DFT results

| formula | space group | functional | remark | result |
|---|---|---|---|---|
| Ag2 Mg1 S4 Si1 | I-42m | SevenNet-l3i5 (machine-learned potential) | - | unit-cell volume 355.4 Å³; number of formula units Z 2; volume per atom 22.21 Å³ |
| SiO2 | R32 | DFT-PBE | - | cell volume V (hexagonal axes, 27 atoms) 442.8 Å³ |
| F6 Ge1 Mg1 | P-31c | DFT-r2SCAN | - | unit-cell volume (16 atoms) 180.0 Å³; volume per atom 11.25 Å³ |
| face-centered cubic Ru | - | SevenNet-l3i5 (machine-learned potential) | - | volume of the unit cell 55.92 Å³; number of atoms in the cell 4 |
| Hf4Ru3Zn | P4/mmm | DFT-HSE06 | - | unit-cell volume (Z = 1) 137.2 Å³ |
| PdTlPb2I | P4/mmm | r2SCAN+rVV10 | - | volume of the unit cell 157.1 Å³; number of atoms in the cell 5; volume per atom 31.42 Å³ |
| Ba2 Ge1 Si3 | C222 | DFT-PBEsol | - | cell volume V (24 atoms) 611.9 Å³ |
| Ba4Sn2TiRuO12 | I4/mmm | DFT-PBEsol | - | cell volume 536.8 Å³; number of atoms in the cell 40 |
| Ca2 Ni3 Si5 | Ibam | DFT-r2SCAN | - | volume of the unit cell 605.6 Å³; number of formula units Z 4 |
| C2 Ta1 U1 | R-3m | DFT-PBEsol | - | cell volume V (hexagonal axes, Z = 3) 149.5 Å³ |
| Al2 Fe6 Y3 | Im-3m | DFT-PBE | - | volume of the unit cell 732.2 Å³; number of formula units Z 4 |
| Co4 Nb2 Si3 | P-3m1 | DFT (LDA) | - | unit cell volume 110.6 Å³; number of formula units Z 1 |
| alpha-MoSi2 | I4/mmm | DFT-r2SCAN | - | cell volume V (Z = 2) 80.16 Å³ |
| rock-salt BaTe | Fm-3m | r2SCANh | - | unit-cell volume (8 atoms) 352.0 Å³ |
| Cu1 Fe1 Li2 O4 | P21/m | r2SCAN+U | - | unit-cell volume 141.1 Å³; number of atoms in the cell 16 |
| HfCuSi | Pnma | DFT-r2SCAN | - | conventional cell volume 179.8 Å³; number of formula units Z 4 |
| Ba2 O9 Sn1 Sr1 Zr2 | P3m1 | MACE-MPA-0 (machine-learned potential) | - | cell volume V 223.6 Å³; number of atoms in the cell 15; volume per atom 14.91 Å³ |
| Nb2 Ta5 | P6/mmm | DFT-r2SCAN | - | unit-cell volume 131.6 Å³; number of atoms in the cell 7 |
| Au4 Bi4 Cu1 | I-42m | PET-OMat-S (machine-learned potential) | - | conventional cell volume 445.2 Å³; number of atoms in the cell 18 |
| Ta2SnTe4 | Imm2 | SOGGA | - | cell volume V 377.2 Å³; number of formula units Z 2 |
| Cu5Al3 | Cmmm | DFT-PBEsol | - | volume of the conventional unit cell 198.5 Å³; number of formula units Z 2 |
| Ga2 La1 Pd1 Zn1 | I-4m2 | DFT-PBEsol | - | cell volume 190.8 Å³; number of atoms in the cell 10 |
| LaIr2SnSb | P4/nmm | DFT-r2SCAN | - | unit cell volume (10 atoms) 216.9 Å³ |
| C2 Mo1 N4 Ru1 Ta4 | Cm | DFT-r2SCAN | - | conventional cell volume (24 atoms) 277.0 Å³; volume per atom 11.54 Å³ |
| Cs1 F6 Pb1 Rb1 | P312 | DFT-r2SCAN | - | volume of the unit cell 220.3 Å³; number of formula units Z 1 |
| N5 Ta3 V1 Zr1 | P3m1 | HISS | - | volume of the unit cell (10 atoms) 104.0 Å³; volume per atom 10.40 Å³ |
| Al1 In1 Mn1 | P42/mmc | HSE12s | not the ground state; doubtful | unit-cell volume 132.8 Å³; number of formula units Z 2; volume per atom 22.14 Å³ |
| Cu2 Ge1 Se2 Te2 Zn1 | Fmm2 | DFT-PBEsol | - | unit cell volume 766.1 Å³; number of atoms in the cell 32 |
| Cd3Tl2Sb3 | C2/m | r2SCAN+rVV10 | - | cell volume (Z = 4) 933.4 Å³ |
| Au1 Ga1 S2 | Fdd2 | DFT-r2SCAN | - | unit cell volume 705.6 Å³; number of atoms in the cell 32; volume per atom 22.05 Å³ |
| O4 Rb1 Sc1 Sn1 | Pm | DFT-HSE06 | - | cell volume 116.8 Å³; number of formula units Z 1; volume per atom 16.69 Å³ |
| LiCu3S8 | C2/m | DFT-r2SCAN | - | volume of the unit cell (Z = 2) 398.4 Å³ |